With DFT-HSE06, we obtain for Na2CuO2 (space group Immm) a magnitude of the largest Cu magnetic moment within atomic spheres of 0.68 μB and a magnitude of the largest O magnetic moment within atomic spheres of 0.17 μB.

With DFT-HSE06, we obtain for Sr₂MnCl₆ (space group P2₁/c) a magnitude of the largest Mn magnetic moment within atomic spheres of 4.45 μB.

With DFT-HSE06, we obtain for Ni₆SnGe (space group P4/mmm) a magnitude of the largest Ni magnetic moment within atomic spheres of 0.84 μB.

With DFT-HSE06, we obtain for Ca₂AlRhO₆ (space group C2/m) a magnitude of the largest Rh magnetic moment within atomic spheres of 0.96 μB and a magnitude of the largest O magnetic moment within atomic spheres of 0.13 μB.

With DFT-HSE06, we obtain for SrUCl₆ (space group R3̄) a magnitude of the largest U magnetic moment within atomic spheres of 1.88 μB.

With DFT-HSE06, we obtain for Rb4Pt2AsP (space group Amm2) a magnitude of the largest P magnetic moment within atomic spheres of 0.17 μB and a magnitude of the largest Pt magnetic moment within atomic spheres of 0.14 μB.

Calculations on Li14Cu2S9 (space group P-3) with DFT-HSE06 yield a magnitude of the largest Cu magnetic moment within atomic spheres of 0.53 μB and a magnitude of the largest S magnetic moment within atomic spheres of 0.13 μB.